First-principles data

YGa₃O₆ in P4₂/nmc
functional: PET-MAD, harmonic, on a structure that the potential relaxed and DFT didn't
edge ratio ν_high/ν_low of the lowest-lying vibrational band gap predicted by an ML potential (1 for a gapless spectrum): 1
MLIP zero-point energy E_ZPE: 67.1 meV per atom
S_vib (298 K, MLIP): 184 J/(mol K)